Formula  Symmetry  Functional  Result
CuNiSe2  Pc  DFT-HSE06  magnitude of the largest Ni magnetic moment within atomic spheres 1.23 μ_B; magnitude of the largest Cu magnetic moment within atomic spheres 0.13 μ_B
BaCuInF7  C2/c  DFT-HSE06  magnitude of the largest Cu magnetic moment within atomic spheres 0.81 μ_B
SrPdVO5  P-1  DFT-HSE06  magnitude of the largest Pd magnetic moment within atomic spheres 0.62 μ_B; magnitude of the largest O magnetic moment within atomic spheres 0.30 μ_B
MgCo3O(PO4)3  P-1  DFT-HSE06  magnitude of the largest Co magnetic moment within atomic spheres 3.05 μ_B; magnitude of the largest O magnetic moment within atomic spheres 0.20 μ_B